Calculated properties

Task: estimate the G₀W₀@r2SCAN result for YVO3 [Pnma] (start: r²SCAN).
Answer: spin splitting of the conduction band edge (r2SCAN+G0W0) 0.82 eV and spin splitting ΔE_VBM (G₀W₀/r²SCAN) 3.50 eV

Task: estimate the r2SCAN with HSE06 band edges result for a F dopant on an O site in ordered Sr0.5Ca0.5O [I41/amd] (optimal growth conditions for forming the defect) (remark: further charges may be stable).
Answer: E_f(q = +1, E_F = E_VBM) -3.51 eV and E_f(q = 0, E_F = E_VBM) 1.49 eV